Simulation summary

compound	space group	functional	result	experiment
monoclinic Na2Co3O6	C2/m	r2SCAN+U	energy above hull (E_hull) 0.0 meV/atom; volumetric mass density 4.77 g/cm3	-
tetragonal CuMg2F6	P42/mnm	r2SCAN+U	energy above hull (E_hull) 16 meV/atom; volumetric mass density 3.81 g/cm3	-
monoclinic Bi4V2O11	Cm	r2SCAN	energy above hull (E_hull) 17 meV/atom; atomization energy per atom 4.79 eV/atom; volumetric mass density 7.64 g/cm3; ΔHf (incl. SOC) -1.758 eV/atom	-
monoclinic CsH5I2O6F4	P21/c	r2SCAN	energy above hull (E_hull) 0.0 meV/atom; atomization energy per atom 3.20 eV/atom; volumetric mass density 3.78 g/cm3; ΔHf (incl. SOC) -1.228 eV/atom	-
tetragonal Ba2LuCu3O6	P4/mmm	r2SCAN+U	energy above hull (E_hull) 4 meV/atom; volumetric mass density 7.01 g/cm3	-
triclinic Cs3LiTi7O16	P1	r2SCAN	energy above hull (E_hull) 0.0 meV/atom; atomization energy per atom 6.13 eV/atom; volumetric mass density 4.28 g/cm3	-
Tl2YUSe4	P2/m	r2SCAN+rVV10	energy above hull (E_hull) 12 meV/atom; atomization energy per atom 4.63 eV/atom; volumetric mass density 7.45 g/cm3; ΔHf (incl. SOC) -1.345 eV/atom	-
orthorhombic Sr2Pb2CuFeO6	Pnc2	r2SCAN+U	energy above hull (E_hull) 5 meV/atom; volumetric mass density 7.17 g/cm3; ΔHf (incl. SOC) -1.903 eV/atom	-
trigonal CsScGeCl6	P312	r2SCAN+rVV10	energy above hull (E_hull) 55 meV/atom; atomization energy per atom 3.84 eV/atom; volumetric mass density 2.59 g/cm3	-
Ag(HF2)2F2	C2/m	r2SCAN+rVV10	energy above hull (E_hull) 56 meV/atom; atomization energy per atom 2.69 eV/atom; volumetric mass density 3.66 g/cm3	-
rhombohedral Zr2FeNiSb2	R3m	r2SCAN	energy above hull (E_hull) 0.0 meV/atom; atomization energy per atom 4.98 eV/atom; volumetric mass density 7.93 g/cm3; ΔHf (incl. SOC) -0.676 eV/atom	-
Cu2NiGeS4	C2	r2SCAN	energy above hull (E_hull) 10 meV/atom; atomization energy per atom 3.95 eV/atom; volumetric mass density 4.48 g/cm3	-
P2Se7	P21/c	r2SCAN+rVV10	energy above hull (E_hull) 2 meV/atom; atomization energy per atom 2.93 eV/atom; volumetric mass density 4.04 g/cm3	-
monoclinic gallium(III) sulfide	P21/c	r2SCAN	energy above hull (E_hull) 58 meV/atom; atomization energy per atom 3.66 eV/atom; volumetric mass density 3.33 g/cm3	Ga2S3 (Cc): cohesive energy 3.92 eV per atom (heats of formation); Ga2S3 (monoclinic, wurtzite superstructure, Cc): density 3.77 g/cm³
monoclinic KVP2O7	P21/c	r2SCAN+U	energy above hull (E_hull) 0.0 meV/atom; volumetric mass density 3.00 g/cm3	-
ZnMnS2	P3m1	r2SCAN	energy above hull (E_hull) 17 meV/atom; atomization energy per atom 3.69 eV/atom; volumetric mass density 3.73 g/cm3	-